DFT results

When Nb4Si3GeS4 (space group I-42m) is calculated with PBEsol+DMFT, the γ is 13.30 mJ/(mol K²). When MnFe2Ni2 (space group #12) is calculated with PBEsol+DMFT, the γ is 48.530 mJ/(mol K²). When MgSc3Mn2 (space group #123) is calculated with PBEsol+DMFT, the γ is 75.60 mJ/(mol K²). We ran PBEsol+DMFT on Ta2MoVS8 (space group Pmm2) and found that its γ is 30.82 mJ/(mol K²). When W2Ta3Ni (space group #123) is calculated with PBEsol+DMFT, the γ is 12.900 mJ/(mol K²). When RuAuO3 (space group #47) is calculated with PBEsol+DMFT, the γ is 5.840 mJ/(mol K²). When Sc3FeN (space group #221) is calculated with PBEsol+DMFT, the γ is 41.940 mJ/(mol K²). When a (110) slab of orthorhombic barium vanadium sulfide (BaVS3) (slab thickness = 17.2 Å) is calculated with PBEsol+DMFT, the γ is 25.600 mJ/(mol K²). We ran PBEsol+DMFT on D022 VPd3 (space group #139) (under biaxial strain of -1% in the (001) plane) and found that its γ is 15.196 mJ/(mol K²). We ran PBEsol+DMFT on NiGeP3 (space group #9) and found that its γ is 3.910 mJ/(mol K²). When Ru2HfVN4 (space group R3m) (on the lattice of Al2HfVN4) is calculated with PBEsol+DMFT, the γ is 10.920 mJ/(mol K²). When HfV5C3N3 (space group #156) is calculated with PBEsol+DMFT, the γ is 20.28 mJ/(mol K²). We ran PBEsol+DMFT on ZrTa2Fe3 (space group #123) (under biaxial strain of +2.4% in the (001) plane, other dimensions fixed) and found that its γ is 42.468 mJ/(mol K²). When Ca2Ni3P4 (space group #115) is calculated with PBEsol+DMFT, the γ is 11.043 mJ/(mol K²). We ran PBEsol+DMFT on IrCo2PdGa4 (space group #12) (ordered, space group C2/m) and found that its γ is 21.568 mJ/(mol K²). We ran PBEsol+DMFT on Ca2RhZn3 (space group #194) and found that its γ is 9.234 mJ/(mol K²). When MoMgZn2 (space group #123) is calculated with PBEsol+DMFT, the γ is 5.180 mJ/(mol K²). When Mo2RhPt (space group #65) is calculated with PBEsol+DMFT, the γ is 8.500 mJ/(mol K²). We ran PBEsol+DMFT on TiNbSe2Te2 (space group #156) and found that its γ is 11.556 mJ/(mol K²). We ran PBEsol+DMFT on Ti5Fe (space group #65) and found that its γ is 24.474 mJ/(mol K²). When a (10-11) slab of Ta2Nb5 (space group #166) (slab thickness = 7.9 Å) is calculated with PBEsol+DMFT, the γ is 25.508 mJ/(mol K²). We ran PBEsol+DMFT on TiPd2 (space group #139) and found that its γ is 5.202 mJ/(mol K²). We ran PBEsol+DMFT on Ti3Cu (space group #123) and found that its γ is 8.212 mJ/(mol K²). We ran PBEsol+DMFT on Rh2CoIn (space group I4/mmm) and found that its γ is 28.636 mJ/(mol K²).